DFT results

* triclinic intermetallic Pd₂Au₂Zn₅ [P-1, No. 2]: DFT (r2SCAN) electric field gradient asymmetry η at the palladium nucleus 0.98, Pd quadrupolar coupling constant CQ (absolute value) 22.3 MHz, Pd NQR frequency ν_NQR (highest line) 5.91 MHz
* cubic vanadium cobalt silicide V₃Co₉Si₄ [Pm-3m, No. 221]: DFT (PBEsol) ΔEf -0.44 eV/atom
* cubic manganese cobalt carbide Mn₂Co₆C [Fm-3m, No. 225]: DFT (r2SCAN) ⟨V_Bader⟩(Mn) 10.7 Å^3, ⟨V_Bader⟩(Co) 11.2 Å^3, ⟨V_Bader⟩(C) 7.6 Å^3
* tetragonal bismuth niobate [I4₁/a, No. 88]: DFT-LDA calculated Eg 2.90 eV; vs measured: BiNbO4 (phase not stated): band gap 2.6 eV